First-principles data

r²SCAN+rVV10 run on Ge₃AsP₂ (C2/m), calculated at 300 K finished: frequency below which heat is carried in 100 nm grains (50%) = 79 cm-1, frequency below which heat is carried in 100 nm grains (90%) = 144 cm-1
DFT (r2SCAN) run on full-Heusler Fe₂VAl, calculated at 600 K finished: frequency below which heat is carried in 100 nm grains (50%) = 215 cm-1, frequency below which heat is carried in 100 nm grains (90%) = 310 cm-1
DFT (r2SCAN) run on CuInHfS₄ (Imma), calculated at 300 K finished: frequency below which heat is carried in 100 nm grains (50%) = 44 cm-1, frequency below which heat is carried in 100 nm grains (90%) = 139 cm-1
DFT (r2SCAN) run on Ga₄Al₂O₉ (P3̄c1), calculated at 600 K finished: frequency below which heat is carried in 100 nm grains (50%) = 98 cm-1, frequency below which heat is carried in 100 nm grains (90%) = 250 cm-1
DFT (r2SCAN) run on magnesium fluoride (I4₁/amd), calculated at 600 K finished: frequency below which heat is carried in 100 nm grains (50%) = 132 cm-1, frequency below which heat is carried in 100 nm grains (90%) = 322 cm-1
DFT (r2SCAN) run on Ho3CuSiS7 (P63), at 300 K finished: frequency below which heat is carried in 100 nm grains (50%) = 44 cm-1, frequency below which heat is carried in 100 nm grains (90%) = 119 cm-1
DFT (r2SCAN) run on Sc2O2Se (P63/mmc), at 300 K finished: frequency below which heat is carried in 100 nm grains (50%) = 129 cm-1, frequency below which heat is carried in 100 nm grains (90%) = 259 cm-1
DFT (r2SCAN) run on SmRhO₃ (Pnma), calculated at 300 K finished: frequency below which heat is carried in 100 nm grains (50%) = 92 cm-1, frequency below which heat is carried in 100 nm grains (90%) = 246 cm-1
DFT (r2SCAN) run on ZnMnInS₄ (Imma), calculated at 600 K finished: frequency below which heat is carried in 100 nm grains (50%) = 51 cm-1, frequency below which heat is carried in 100 nm grains (90%) = 161 cm-1
DFT (r2SCAN) run on Zn₃MoN₄ (Pmn2₁), calculated at 300 K finished: frequency below which heat is carried in 100 nm grains (50%) = 94 cm-1, frequency below which heat is carried in 100 nm grains (90%) = 189 cm-1
DFT (r2SCAN) run on matlockite-type strontium fluorochloride (P4/nmm), calculated at 600 K finished: frequency below which heat is carried in 100 nm grains (50%) = 80 cm-1, frequency below which heat is carried in 100 nm grains (90%) = 239 cm-1
DFT (r2SCAN) run on MgScO(BO₃) (Pnma), calculated at 300 K finished: frequency below which heat is carried in 100 nm grains (50%) = 143 cm-1, frequency below which heat is carried in 100 nm grains (90%) = 310 cm-1
r²SCAN+rVV10 run on Cu2HgGeTeSe3 (Cm), at 300 K finished: frequency below which heat is carried in 100 nm grains (50%) = 43 cm-1, frequency below which heat is carried in 100 nm grains (90%) = 100 cm-1
DFT (r2SCAN) run on half-Heusler ScPdBi (F-43m), at 300 K finished: frequency below which heat is carried in 100 nm grains (50%) = 58 cm-1, frequency below which heat is carried in 100 nm grains (90%) = 97 cm-1
DFT (r2SCAN) run on Sc2S3 (C2/m), at 300 K finished: frequency below which heat is carried in 100 nm grains (50%) = 86 cm-1, frequency below which heat is carried in 100 nm grains (90%) = 218 cm-1
DFT (r2SCAN) run on CuGaAlO₄ (P4₁22), calculated at 600 K finished: frequency below which heat is carried in 100 nm grains (50%) = 90 cm-1, frequency below which heat is carried in 100 nm grains (90%) = 190 cm-1